With PBEsol+DMFT, we obtain for ferrous pseudobrookite (iron dititanate) a max. long-lived d moment (PM state) of 3.831 μ_B and a largest instantaneous d-shell moment m_inst of 3.860 μ_B.

Calculations on Ni2Ru3Y (space group P6/mmm) with PBEsol+DMFT yield a max. long-lived d moment (PM state) of 0.184 μ_B, a largest instantaneous d-shell moment m_inst of 1.565 μ_B and a ratio of the quasiparticle effective mass to the band mass of 1.331.

Calculations on AgVO3 (silver metavanadate) (space group R-3) with PBEsol+DMFT yield a max. long-lived d moment (PM state) of 0.018 μ_B and a largest instantaneous d-shell moment m_inst of 1.480 μ_B.

With PBEsol+DMFT, we obtain for Co2Ni8Zn (space group C2/m) a max. long-lived d moment (PM state) of 1.158 μ_B, a largest instantaneous d-shell moment m_inst of 1.710 μ_B and a ratio of the quasiparticle effective mass to the band mass of 2.459.

With PBEsol+DMFT, we obtain for CuLaO3 (space group R-3c) ((0001) plane strained biaxially by +1%, remaining dimensions unchanged) a max. long-lived d moment (PM state) of 0.112 μ_B, a largest instantaneous d-shell moment m_inst of 0.939 μ_B and a ratio of the quasiparticle effective mass to the band mass of 1.321.

Calculations on Cr2CuN (space group Pmmn) with PBEsol+DMFT yield a max. long-lived d moment (PM state) of 0.652 μ_B, a largest instantaneous d-shell moment m_inst of 2.157 μ_B and a ratio of the quasiparticle effective mass to the band mass of 1.587.

Calculations on Al2Fe3Ge (space group R-3m) with PBEsol+DMFT (remark: not the ground state) yield a max. long-lived d moment (PM state) of 1.165 μ_B, a largest instantaneous d-shell moment m_inst of 1.993 μ_B and a ratio of the quasiparticle effective mass to the band mass of 3.089.

Calculations on ordered TaZr0.5Ti0.5N2 (space group Cmmm) with PBEsol+DMFT yield a max. long-lived d moment (PM state) of 0.093 μ_B, a largest instantaneous d-shell moment m_inst of 1.421 μ_B and a ratio of the quasiparticle effective mass to the band mass of 1.055.

Calculations on TiRhCoSn (space group F-43m) with PBEsol+DMFT (remark: not the ground state) yield a max. long-lived d moment (PM state) of 1.065 μ_B and a largest instantaneous d-shell moment m_inst of 1.588 μ_B.

With PBEsol+DMFT, we obtain for the (110) Cs2F6RuTl surface (space group Fm-3m) (d_slab = 9.8 Å) a max. long-lived d moment (PM state) of 0.971 μ_B, a largest instantaneous d-shell moment m_inst of 1.249 μ_B and a ratio of the quasiparticle effective mass to the band mass of 1.000.

With PBEsol+DMFT, we obtain for the (001) surface of SbVO4 (space group P21/c) (5.2 Å film) (remark: not the ground state) a max. long-lived d moment (PM state) of 0.062 μ_B and a largest instantaneous d-shell moment m_inst of 1.485 μ_B.

Calculations on Co9InSn2 (space group P4/mmm) with PBEsol+DMFT yield a max. long-lived d moment (PM state) of 1.008 μ_B, a largest instantaneous d-shell moment m_inst of 1.626 μ_B and a ratio of the quasiparticle effective mass to the band mass of 2.679.